Computed values

Compound & Symmetry & Functional & Result \\
\hline
Al5AsTeSe3 & Imm2 & PBEsol & unit cell volume (20 atoms) 403.9 Å³; volume per atom 20.19 Å³ \\
AlCrSbO6 & P-421m & r2SCAN & unit cell volume 179.1 Å³; number of formula units Z 2 \\
CuMg(SO4)F & P-1 & r2SCAN & unit cell volume 187.7 Å³; number of atoms in the cell 16; volume per atom 11.73 Å³ \\
K4FeCrO8 & P21/m & r2SCAN & unit cell volume (28 atoms) 458.4 Å³ \\
Sr2Mg2ZnAu3Al4 & Cm & PBEsol & unit cell volume 508.0 Å³; number of atoms in the cell 24 \\
TlO3Cl & R3m & r2SCAN & unit cell volume (hexagonal axes) 256.6 Å³; number of formula units Z 3 \\
TaWB2 & I-4m2 & r2SCAN & unit cell volume 172.3 Å³; number of formula units Z 4 \\
rhombohedral LaGaO3 & R-3c & r2SCAN & unit cell volume (hexagonal axes, 30 atoms) 354.9 Å³ \\